{"formula": "orthorhombic lead niobium titanium oxide (Pb2NbTiO6)", "sg": "No. 25", "xc": "DFT-LDA", "unit-cell volume [Å³]": 125.3, "number of atoms in the cell": 10}
{"formula": "MgBi2", "sg": "Fd-3m", "xc": "r²SCAN+rVV10", "unit-cell volume [Å³]": 773.0, "number of formula units Z": 8}
{"formula": "cubic Fe-Mn-Ni compound Fe2MnNi", "sg": "No. 225", "xc": "SevenNet-l3i5 (machine-learned potential)", "unit-cell volume [Å³]": 180.0, "number of atoms in the cell": 16}
{"formula": "Ga4Sb3As", "sg": "P-43m", "xc": "SevenNet-l3i5 (machine-learned potential)", "unit-cell volume [Å³]": 223.7, "number of formula units Z": 1}
{"formula": "PtPdSe4", "sg": "P21/c", "xc": "rev-vdW-DF2", "unit-cell volume [Å³]": 266.9, "number of formula units Z": 2}
{"formula": "tetragonal Ni-Au-Al compound Ni2AuAl", "sg": "No. 123", "xc": "r²SCAN", "unit-cell volume (4 atoms) [Å³]": 51.16}
{"formula": "tetragonal La-Au-Al compound LaAu3Al4", "sg": "No. 123", "xc": "r²SCAN", "unit-cell volume [Å³]": 159.1, "number of formula units Z": 1}
{"formula": "triclinic C14H28CoNa2O20", "sg": "No. 2", "xc": "r²SCAN+U+rVV10", "unit-cell volume [Å³]": 557.7, "number of atoms in the cell": 65}
{"formula": "cubic lanthanum yttrium aluminum oxide (La3YAl4O12)", "sg": "No. 229", "xc": "MACE-MPA-0+D3(BJ) (machine-learned potential)", "unit-cell volume (40 atoms) [Å³]": 427.2}
{"formula": "monoclinic ordered Al2Se1.5S1.5", "sg": "No. 8", "xc": "r²SCAN+D3(BJ)", "unit-cell volume [Å³]": 423.0, "number of atoms in the cell": 20}
{"formula": "Ge6Se2Te3S", "sg": "C2", "xc": "SevenNet-l3i5 (machine-learned potential)", "unit-cell volume (Z = 2) [Å³]": 631.0}
{"formula": "tetragonal Ag-Pd-Sn compound Ag2PdSn", "sg": "No. 123", "xc": "PET-OMAD-S (machine-learned potential)", "unit-cell volume (Z = 1) [Å³]": 68.74, "volume per atom [Å³]": 17.19}
{"formula": "rhombohedral ordered In0.4Ga0.4Al0.2Sb", "sg": "No. 160", "xc": "BEEF-vdW", "unit-cell volume (hexagonal axes, 30 atoms) [Å³]": 998.7}
{"formula": "tetragonal barium aluminum tantalate", "sg": "No. 123", "xc": "GGA-PBE", "unit-cell volume [Å³]": 131.5, "number of formula units Z": 1, "volume per atom [Å³]": 13.15}
{"formula": "hexagonal titanium palladium germanide (TiPdGe)", "sg": "No. 189", "xc": "r²SCAN", "unit-cell volume [Å³]": 140.0, "number of atoms in the cell": 9}
{"formula": "hexagonal Sc4ZnC2S", "sg": "No. 187", "xc": "GGA-PBEsol", "unit-cell volume (Z = 1) [Å³]": 127.5}